Calculated properties

- CsSmZnTe3 [Cmcm]: r2SCAN+rVV10 quadrupole coupling size (Zn) 8.48 MHz, highest NQR line (Zn) 2.44 MHz
- Zr2IrAl3 [R-3m, rhombohedral]: DFT (r2SCAN) quadrupole coupling size (Al) 5.82 MHz, highest NQR line (Al) 1.73 MHz
- ordered Zr2Ga0.5Al0.5 [P4/mcc, tetragonal]: DFT (r2SCAN) quadrupole coupling size (Ga) 31.2 MHz, highest NQR line (Ga) 15.6 MHz, field gradient Vzz (Al) 1.50 ×10²¹ V/m², field gradient's asymmetry (Al) 0.00, quadrupole coupling size (Al) 5.32 MHz, highest NQR line (Al) 1.60 MHz
- CPONCl2 [P21/c]: r2SCAN+rVV10 quadrupole coupling size (O) 4.09 MHz, highest NQR line (O) 1.21 MHz, field gradient Vzz (N) 4.98 ×10²¹ V/m², field gradient's asymmetry (N) 0.25, quadrupole coupling size (N) 2.46 MHz, highest NQR line (N) 2.00 MHz
- BaPd4Sn2 [I4/mcm, tetragonal]: DFT (r2SCAN) quadrupole coupling size (Pd) 89.0 MHz, highest NQR line (Pd) 23.6 MHz, field gradient Vzz (Sn) -8.92 ×10²¹ V/m², field gradient's asymmetry (Sn) 0.63
- Sr4Mg [I4/m, tetragonal]: DFT (r2SCAN) quadrupole coupling size (Mg) 0.651 MHz, highest NQR line (Mg) 0.195 MHz
- VNiRuPt [Pmmm, orthorhombic]: DFT (r2SCAN) quadrupole coupling size (Ni) 7.49 MHz, highest NQR line (Ni) 4.00 MHz, field gradient Vzz (Ru) -5.86 ×10²¹ V/m², field gradient's asymmetry (Ru) 0.80, quadrupole coupling size (Ru) 65.2 MHz, highest NQR line (Ru) 17.8 MHz
- VO2Te [C2/m, monoclinic]: r2SCAN+U quadrupole coupling size (O) 3.25 MHz, highest NQR line (O) 0.974 MHz, field gradient Vzz (Te) 73.8 ×10²¹ V/m², field gradient's asymmetry (Te) 0.25
- Y2ScPdGa3Ge2 [Amm2, orthorhombic]: DFT (r2SCAN) quadrupole coupling size (Ge) 54.0 MHz, highest NQR line (Ge) 9.00 MHz
- NiCrCl6 [P-31m, trigonal]: r2SCAN+U+rVV10 quadrupole coupling size (Cr) 5.07 MHz, highest NQR line (Cr) 2.53 MHz, field gradient Vzz (Cl) -15.8 ×10²¹ V/m², field gradient's asymmetry (Cl) 0.37, quadrupole coupling size (Cl) 31.2 MHz, highest NQR line (Cl) 16.0 MHz
- LaTa(PO4)2(SO4) [Cc, monoclinic]: DFT (r2SCAN) quadrupole coupling size (Ta) 1568 MHz, highest NQR line (Ta) 329 MHz, field gradient Vzz (S) -3.37 ×10²¹ V/m², field gradient's asymmetry (S) 0.32, quadrupole coupling size (S) 5.65 MHz, highest NQR line (S) 2.88 MHz
- BiBSe3O9 [P21/c, monoclinic]: DFT (r2SCAN) quadrupole coupling size (B) 0.427 MHz, highest NQR line (B) 0.232 MHz
- CaMnRhAs2 [I-4m2, tetragonal]: DFT (r2SCAN) quadrupole coupling size (Mn) 11.8 MHz, highest NQR line (Mn) 3.50 MHz, field gradient Vzz (Rh) 3.24 ×10²¹ V/m², field gradient's asymmetry (Rh) 0.31, field gradient Vzz (As) -12.4 ×10²¹ V/m², field gradient's asymmetry (As) 0.48
- PrBi2O4I [P4/mmm, tetragonal]: DFT (r2SCAN) quadrupole coupling size (O) 4.75 MHz, highest NQR line (O) 1.30 MHz, field gradient Vzz (I) 8.63 ×10²¹ V/m², field gradient's asymmetry (I) 0.00, quadrupole coupling size (I) 143 MHz, highest NQR line (I) 43.0 MHz
- Y4GeTe2S [P2/m, monoclinic]: r2SCAN+rVV10 quadrupole coupling size (S) 1.34 MHz, highest NQR line (S) 0.731 MHz
- Li2ScInS4 [P2/m]: DFT (r2SCAN) quadrupole coupling size (In) 44.2 MHz, highest NQR line (In) 7.33 MHz
- TiMo2Ge6 [C222]: DFT (r2SCAN) quadrupole coupling size (Mo) 0.608 MHz, highest NQR line (Mo) 0.162 MHz
- Ce2MgNi2 [P4/mbm, tetragonal]: DFT (r2SCAN) quadrupole coupling size (Ni) 18.4 MHz, highest NQR line (Ni) 9.45 MHz
- Lu2MgGe2 [P4/mbm, tetragonal]: DFT (r2SCAN) quadrupole coupling size (Mg) 1.51 MHz, highest NQR line (Mg) 0.453 MHz, field gradient Vzz (Ge) 9.74 ×10²¹ V/m², field gradient's asymmetry (Ge) 0.71, quadrupole coupling size (Ge) 46.2 MHz, highest NQR line (Ge) 7.37 MHz
- Sc2RuAu [P4/mmm, tetragonal]: DFT (r2SCAN) quadrupole coupling size (Ru) 84.0 MHz, highest NQR line (Ru) 25.2 MHz
- K2ZnSiTe4 [I-42m, tetragonal]: r2SCAN+rVV10 quadrupole coupling size (Zn) 3.40 MHz, highest NQR line (Zn) 1.02 MHz, field gradient Vzz (Si) -0.39 ×10²¹ V/m², field gradient's asymmetry (Si) 0.00, field gradient Vzz (Te) 44.8 ×10²¹ V/m², field gradient's asymmetry (Te) 0.61
- Ba4CoI2O12 [R-3m, rhombohedral]: DFT (r2SCAN) quadrupole coupling size (I) 20.7 MHz, highest NQR line (I) 6.17 MHz
- MnFe2GaN [C2/m, monoclinic]: DFT (r2SCAN) quadrupole coupling size (N) 0.410 MHz, highest NQR line (N) 0.403 MHz
- LaMnO3 (lanthanum manganite) [C2/c, monoclinic]: r2SCAN+U quadrupole coupling size (Mn) 6.44 MHz, highest NQR line (Mn) 1.71 MHz
- Cs3Cu2MnBr8 [P-3m1]: r2SCAN+U+rVV10 quadrupole coupling size (Mn) 4.20 MHz, highest NQR line (Mn) 1.26 MHz
- TaNb2Ru3 [Pmma, orthorhombic]: DFT (r2SCAN) quadrupole coupling size (Nb) 13.5 MHz, highest NQR line (Nb) 2.25 MHz
- C10H8Cl2N2OSV [P-1, triclinic]: r2SCAN+rVV10 quadrupole coupling size (O) 1.55 MHz, highest NQR line (O) 0.454 MHz, field gradient Vzz (S) -25.9 ×10²¹ V/m², field gradient's asymmetry (S) 0.66, quadrupole coupling size (S) 43.4 MHz, highest NQR line (S) 23.2 MHz
- TiCoAs [Pnma, orthorhombic]: DFT (r2SCAN) quadrupole coupling size (Co) 12.6 MHz, highest NQR line (Co) 2.66 MHz, field gradient Vzz (As) 3.32 ×10²¹ V/m², field gradient's asymmetry (As) 0.23, quadrupole coupling size (As) 25.0 MHz, highest NQR line (As) 12.6 MHz
- CaGe [Cmcm, orthorhombic]: DFT (r2SCAN) quadrupole coupling size (Ge) 55.1 MHz, highest NQR line (Ge) 8.90 MHz
- V6PtAs [Pm-3, cubic]: DFT (r2SCAN) quadrupole coupling size (As) 3.74 MHz, highest NQR line (As) 1.94 MHz
- K2Zr(NH2)6 [R-3c, rhombohedral]: DFT (r2SCAN) quadrupole coupling size (Zr) 5.35 MHz, highest NQR line (Zr) 1.61 MHz, field gradient Vzz (N) -6.13 ×10²¹ V/m², field gradient's asymmetry (N) 0.95, quadrupole coupling size (N) 3.03 MHz, highest NQR line (N) 2.99 MHz
- Ca2Pd2Sb [C2/c, monoclinic]: DFT (r2SCAN) quadrupole coupling size (Pd) 243 MHz, highest NQR line (Pd) 70.4 MHz, field gradient Vzz (Sb) 10.6 ×10²¹ V/m², field gradient's asymmetry (Sb) 0.25, quadrupole coupling size (Sb) 140 MHz, highest NQR line (Sb) 41.4 MHz